Bi₃O₄Br in Pnna / r2SCAN / V_zz(Br) 5.37 ×10²¹ V/m² / η_Q(Br) 0.34 / magnitude of C_Q(Br) 40.1 MHz / maximum bromine nuclear quadrupole resonance (NQR) frequency 20.4 MHz
HfNbSiN in R3m / PBEsol / elastic stiffness coefficient c13 170.7 GPa / elastic stiffness coefficient c33 247.1 GPa / elastic stiffness coefficient c44 87.54 GPa / direction-averaged Drude plasma frequency 4.087 eV / intraband plasma energy for polarisation parallel to the basal plane 4.320 eV / ω_p ∥ c 3.576 eV
C₆H₄N₂S₂ in P2₁/c / r2SCAN+rVV10 shifted to the HSE06 gap / refractive index along the b axis at 589 nm 1.71 / index of refraction at 589 nm for light polarized 56° from the c-axis 2.08 / RI at 589 nm (vibration direction 19° from a) 2.34
Rb₂CaSnO₄ in I4̄ / r2SCAN / energy separation between the two highest valence bands 0.00 eV
low quartz (SiO₂), B(Si)–Naᵢ pair / HSE06 (remark: shallow levels aren't counted) / most positive stable charge state 1 e
Sc₄SiTe₃ in Pm3̄m / GAM / bulk elastic modulus 60 GPa
Hf₂Sb₂H in P4̄m2 / r2SCAN / density 10.49 g/cc / decomposition energy ΔE_d (compound minus competing phases) 109 meV/atom / cohesive energy per atom 4.53 eV/atom / DOS at E_F 0.25 per eV per atom
BaCa₃Se₄ in P4/mmm / HSE06 / calculated electronic band gap 2.80 eV
C37H18Cl12O6P2 in R3 / r2SCAN+rVV10 / V/N 13.3 A^3/atom
amorphous Ti₀.₅₇Te₀.₄₃O₂ / r2SCAN+rVV10 (remark: a learned potential made the glass) / harmonic lattice specific heat C_V at 100 K 0.205 J/(g K) / harmonic lattice specific heat C_V at 150 K 0.307 J/(g K) / harmonic lattice specific heat C_V at 200 K 0.387 J/(g K) / harmonic lattice specific heat C_V at 250 K 0.447 J/(g K) / harmonic lattice specific heat C_V at 300 K 0.492 J/(g K) / harmonic lattice specific heat C_V at 400 K 0.549 J/(g K)
InAl4N3As2 in R3m, on the lattice of InGa4N3As2 / r2SCAN / average nearest-neighbor distance ⟨d_NN⟩ 2.035 Å / mean first-shell distance ⟨R⟩ for the Al site 2.052 Å
La₅Y₃Sb₈ in R3̄m, +0.75% (0001) biaxial strain / vdW-DF3-opt1 / E_strain 0.766 meV/atom / ⟨σ_∥⟩ (tension positive) 0.597 GPa